DFT results

| crystal | symmetry | system | theory | remark | result |
|---|---|---|---|---|---|
| fcc copper (111) grown on tetragonal scandium vanadate (101) | - | - | r2SCAN+rVV10 | this method failed a lab check: work of separation | work of separation 0.862 J/m² |
| Fe6Al2PN | No. 12 | - | DFT-PBEsol | - | volume 11.1 Å³ per atom |
| SrCu2(BO3)2 (SCBO) | No. 121 | - | DFT (r2SCAN) | - | electron density of states mass 3.3 m_e; effective density of conduction states at 300 K 1.5e+20 per cm³; distance to the next conduction band of its spin 0.36 eV; hole mass 5.1 m_e; hole density of states mass 11 m_e; effective density of valence states at 300 K 9.7e+20 per cm³ |
| Rb6U2Mo4O21 | No. 2 | - | DFT (r2SCAN) | - | electrons per atom (filled shells, Mo 4d) 3.4; band centre from the valence band top (filled shells, Mo 4d) -3.74 eV; electrons per atom (filled shells, O 2p) 4.7; band centre from the valence band top (filled shells, O 2p) -2.06 eV |
| RaZn2P2 | No. 139 | - | r2SCAN shifted to the HSE06 gap | - | refractive index at 589 nm (across c) 3.40; refractive index at 589 nm (along c) 3.47 |
| rock-salt TaC | Fm-3m | +1.5% uniaxial strain along [111] | PET-MAD-S 1.6 (machine-learned potential) | - | lowest optical phonon at the zone centre (negative if imaginary) 506.9 cm⁻¹ |
| Rh5Co | No. 164 | - | DFT (r2SCAN) | doubtful | volume 13.4 Å³ per atom |
| Pb2CdSnTe4 | R3m | - | GW (G0W0 from PBE) | - | theoretical smallest direct gap 0.877 eV |
| Sc5Rh | No. 12 | - | DFT (r2SCAN) | - | volume 22.1 Å³ per atom |
| La3HF2Cl6 | No. 8 | - | BLYP+D3 | - | volume 23.6 Å³ per atom |
| zinc rhodium oxide spinel | - | - | DFT (r2SCAN) | - | static dielectric constant 11.0 |
| K2Mg3SiP4 | No. 21 | - | DFT (r2SCAN) | - | electron effective mass 0.55 electron masses |
| CaCo2Ga | No. 194 | - | DFT (r2SCAN) | - | magnetic moment 0.00 μB per atom |
| Rb3BiBr6 | No. 62 | - | r2SCAN+rVV10 | - | formation energy -1.57 eV per atom |
| Y2InS | R-3m | - | r2SCAN+rVV10 | - | electrons per atom (filled shells, Y 4d) 2.1; band centre from the Fermi level (filled shells, Y 4d) -2.73 eV; electrons per atom (filled shells, In 5s) 1.2; band centre from the Fermi level (filled shells, In 5s) -5.34 eV; electrons per atom (filled shells, In 5p) 2.2; band centre from the Fermi level (filled shells, In 5p) -1.65 eV |
| Ni(SCN)2 (nickel thiocyanate) | No. 12 | at T = 300 K | r2SCAN+rVV10 | - | frequency below which heat is carried (50%) 65 cm-1; frequency below which heat is carried (90%) 139 cm-1 |
| BaPtIn4 | Cmcm | - | DFT (r2SCAN) | - | electrons per atom (filled shells, In 5p) 2.1; band centre from the Fermi level (filled shells, In 5p) -2.80 eV |
| Nb4N5 | I4/m | - | DFT (r2SCAN) | without LO-TO splitting | highest zone-center phonon 654 cm⁻¹ |
| Sc2TiIr5B2 | P4/mbm | - | DFT-PBEsol | - | density 13.88 g/cm³; states at Fermi level 0.24 per eV per atom |
| Hf5NbN6 | C2/m | - | DFT (r2SCAN) | - | mean Bader charge (Hf) 2.10 e; mean Bader charge (Nb) 1.38 e; mean Bader charge (N) -1.98 e |
| SrSnS3 | No. 62 | keeping the CaSnS3 lattice | mBJ | - | theoretical band gap 1.45 eV |
| BaPd4B | No. 62 | - | DFT (r2SCAN) | - | plasma energy (a) 3.7 eV; plasma energy (b) 2.6 eV; plasma energy (c) 1.9 eV |
| Cs2Pt(CN)4Cl2 | No. 15 | - | hybrid DFT (HSE06) | - | theoretical least direct gap 4.20 eV; theoretical band gap with spin-orbit coupling 4.12 eV; theoretical least direct gap with spin-orbit coupling 4.17 eV |
| TlAg2SrCl8 | P2/m | - | r2SCAN+rVV10 | - | energy above hull 58 meV/atom; cohesive energy 3.02 eV/atom; density 4.12 g/cm³; formation energy with spin-orbit coupling -1.246 eV/atom |
| Ca3In2Ga2 | No. 12 | - | DFT (r2SCAN) | - | electrons per atom (filled shells, Ga 4p) 2.7; band centre from the Fermi level (filled shells, Ga 4p) -2.37 eV |
| Hf5MnSb2 | No. 140 | - | DFT (r2SCAN) | - | site moments (Mn) 2.62 μB |
| Ca5Po4Se | No. 71 | - | r2SCAN+rVV10 | - | electrons per atom (filled shells, Po 6p) 5.4; band centre from the valence band top (filled shells, Po 6p) -1.80 eV; electrons per atom (filled shells, Se 4p) 5.4; band centre from the valence band top (filled shells, Se 4p) -2.37 eV |
| NdPd2As2 | No. 139 | - | DFT (r2SCAN) | - | plasma frequency 4.39 eV; rms Fermi velocity 6.86 ×10⁵ m/s; resistivity times mean free path 18.0 ×10⁻¹⁶ Ω m²; lowest plasma frequency 4.09 eV; highest plasma frequency 4.94 eV; resistivity times mean free path along best axis 14.0 ×10⁻¹⁶ Ω m² |
| Ru2HfGe | No. 225 | - | DFT (r2SCAN) | - | bulk over shear modulus 2.08; longitudinal sound speed 5.53 km/s; transverse sound speed 2.99 km/s; mean sound speed 3.34 km/s; Debye temperature 403 K; minimum lattice thermal conductivity 1.1 W/(m K) |
| YAlGeO5 | No. 55 | at T = 300 K | DFT (r2SCAN) | - | lattice thermal conductivity (a) 9.3 W/(m K); lattice thermal conductivity (b) 11 W/(m K); lattice thermal conductivity (c) 12 W/(m K) |
| Rb3PuO4(OH)2·H2O | No. 14 | - | DFT (r2SCAN) | - | bulk modulus 29 GPa |
| NaC (sodium carbide) | No. 187 | - | DFT-PBEsol | - | density of states within about 0.2 eV of the Fermi level 0.716 states/eV per atom; mean Fermi velocity 4.963 10⁵ m/s; energy relative to the I41/acd structure 2100 meV/atom |